First-principles data

crystal & space group & theory & result \\
\hline
tetragonal Ge3Si & P-4m2, no. 115 & r2SCAN & volume of the unit cell 88.22 Å³; number of formula units Z 1 \\
rhombohedral Y2Ru3Li & R-3m, no. 166 & BEEF-vdW & volume of the unit cell (hexagonal axes) 323.0 Å³; number of formula units Z 3; volume per atom 17.94 Å³ \\
LaTaO4 & P-4m2 & MACE-MPA-0 (machine-learned potential) & volume of the unit cell 75.77 Å³; number of atoms in the cell 6; volume per atom 12.63 Å³ \\
CuAu-ordered copper indium sulfide & - & r2SCAN+D3(BJ) & volume of the unit cell (4 atoms) 83.79 Å³ \\
monoclinic RbCu3S2 & C2/m, no. 12 & PET-MAD-S 1.6 (machine-learned potential) & volume of the unit cell (24 atoms) 446.7 Å³ \\
tetragonal Au5Pd & P4/mmm, no. 123 & r2SCAN & volume of the unit cell 102.5 Å³; number of atoms in the cell 6 \\
rhombohedral BiPSTe2 & R3m, no. 160 & MACE-MPA-0+D3(BJ) (machine-learned potential) & volume of the unit cell (hexagonal axes) 420.2 Å³; number of atoms in the cell 15 \\
rhombohedral MgCdS2 & R3m, no. 160 & HSE06+D3 & volume of the unit cell (hexagonal axes) 277.6 Å³; number of formula units Z 3 \\